Simulation summary

formula & space group & functional & result \\
\hline
Ag₅AlCl₈ (silver aluminum chloride) & No. 119 & r²SCAN+rVV10 & cell volume (Z = 2) 775.0 Å³; volume per atom 27.68 Å³ \\
ordered MoTiS₁.₅Te₂.₅ & No. 156 & optB88-vdW & unit cell volume 292.1 Å³; number of atoms in the cell 12 \\
Li₅H₄F & No. 166 & DFT (r2SCAN) & unit cell volume (hexagonal axes, 30 atoms) 241.0 Å³ \\
VSi4C5 & P3m1 & DFT (PBEsol) & unit cell volume 105.3 Å³; number of atoms in the cell 10 \\
TiMnCoSi & P42/mmc & DFT (r2SCAN) & unit cell volume (8 atoms) 92.24 Å³; volume per atom 11.53 Å³ \\
BiCu₃Se₄ (bismuth copper selenide) & No. 121 & DFT (r2SCAN) & volume of the unit cell 373.9 Å³; number of formula units Z 2 \\
Mg2O(SO4) & I41/amd & r²SCAN+U+rVV10 & cell volume 352.3 Å³; number of formula units Z 4 \\
MnTi2O6 & Pbcn & DFT (r2SCAN) & unit-cell volume (36 atoms) 353.5 Å³ \\
Ti₂Pt₃Zn₂ intermetallic & No. 166 & SevenNet-0 (machine-learned potential) & volume of the unit cell (hexagonal axes) 346.3 Å³; number of formula units Z 3 \\
indium(II) telluride & No. 166 & r²SCAN+rVV10 & conventional cell volume (hexagonal axes) 432.7 Å³; number of formula units Z 6 \\
CaPdSn & P4/nmm & DFT (PBEsol) & cell volume V 142.7 Å³; number of atoms in the cell 6; volume per atom 23.78 Å³ \\
HfTiSi (hafnium titanium silicide) & No. 189 & DFT (r2SCAN) & conventional cell volume (Z = 3) 154.0 Å³ \\
ordered Sc₂LiAl₀.₅Ga₁.₅ & No. 38 & PET-OMAD-S (machine-learned potential) & unit cell volume (20 atoms) 380.3 Å³ \\
lead(II) zirconate & No. 38 & SevenNet-0 (machine-learned potential) & volume of the unit cell (Z = 2) 152.4 Å³ \\
diiron arsenide & No. 129 & MACE-MPA-0 (machine-learned potential) & unit-cell volume (Z = 2) 77.87 Å³; volume per atom 12.98 Å³ \\
AgCuAl₂Te₄ (silver copper aluminum telluride) & No. 82 & HSE06+D3 & cell volume V 443.5 Å³; number of formula units Z 2; volume per atom 27.72 Å³ \\